DFT results

HSE predicts that Np3 O10 Rb4 in I4/mmm, #139 has a theoretical band gap in one spin channel of 3.52 eV.
HSE predicts that Cm6HfO12 in R-3, #148 has a theoretical band gap in one spin channel of 5.61 eV.
HSE predicts that Ag2 Br8 Mn1 Rb3 in P-3m1, #164 has a theoretical band gap in one spin channel of 4.41 eV.
HSE gives La5 O17 Ti5 in Pnnm, #58 a theoretical band gap in one spin channel of 4.37 eV.
HSE gives Cs2LaF6 in P-62m a theoretical band gap in one spin channel of 9.20 eV.
HSE predicts that Eu2 Mg1 Nb1 O6 in P2_1/c, #14 has a theoretical band gap in one spin channel of 5.33 eV.
HSE gives Mn2 Na2 Se6 U1 in C2/m, #12 a theoretical band gap in one spin channel of 2.94 eV.
HSE gives La1 Ni1 O3 in R-3c, #167 a theoretical band gap in one spin channel of 3.72 eV.
HSE predicts that Mn2 Na2 Pa1 Te6 in C2/m, #12 has a theoretical band gap in one spin channel of 2.03 eV.
HSE predicts that Ir1 O7 Sr3 Ti1 in I4mm, #107 has a theoretical band gap in one spin channel of 1.35 eV.